compound  symmetry  case  functional  result
cesium trifluoride (CsF3)  No. 166  -  r2SCAN shifted to the HSE06 gap  refractive index at 589 nm (across c) 1.43; refractive index at 589 nm (along c) 2.60
bismuth oxysulfide (Bi2O2S)  No. 139  holes  HSE06+SOC  Seebeck coefficient at 300 K (doping 1e+18 per cm³) 801 μV/K; Seebeck coefficient at 300 K (doping 1e+19 per cm³) 602 μV/K; Seebeck coefficient at 300 K (doping 1e+20 per cm³) 404 μV/K; Seebeck coefficient at 300 K (doping 1e+21 per cm³) 203 μV/K
BiSn8Ba3  No. 156  -  r2SCAN  volume 32.9 Å³/atom
N2H8SnF6  No. 164  -  r2SCAN+rVV10  electrons per atom (filled shells, Sn 5p) 0.7; band centre from the valence band top (filled shells, Sn 5p) -2.44 eV; electrons per atom (filled shells, F 2p) 5.6; band centre from the valence band top (filled shells, F 2p) -0.93 eV